DFT results

We ran PET-OMat-S (machine-learned potential) on Sc4Fe3CoRh4 (space group P2/m) and found that its volume of the conventional unit cell (Z = 1) is 185.2 Å³.
We ran LDA on ScHf3N4 (space group R-3m) and found that its volume of the conventional unit cell (hexagonal axes) is 265.7 Å³ and its number of formula units Z is 3.
When ZrS3 (space group P21/m) is calculated with GFN1-xTB (tight binding) (remark: doubtful: it relaxed to a cell whose proportions differ from the given one's by over 8%), the volume of the conventional unit cell is 151.5 Å³ and the number of formula units Z is 2.
When Zn4S2SeTe (space group Amm2) is calculated with PBEsol+D3(BJ), the volume of the conventional unit cell is 341.6 Å³ and the number of formula units Z is 2.
When β-AgI (space group P63mc) is calculated with optB88-vdW, the volume of the conventional unit cell (Z = 2) is 148.0 Å³ and the volume per atom is 37.00 Å³.
We ran PBEsol on TiTa2Ir (space group P42/mmc) and found that its volume of the conventional unit cell is 130.0 Å³ and its number of atoms in the cell is 8.
When rhombohedral double perovskite La2NiMnO6 is calculated with r²SCAN+U, the volume of the conventional unit cell (hexagonal axes, Z = 3) is 349.2 Å³.
When Mn6FeCuGe (space group Pmn21) is calculated with r2SCAN, the volume of the conventional unit cell (Z = 2) is 247.7 Å³ and the volume per atom is 13.76 Å³.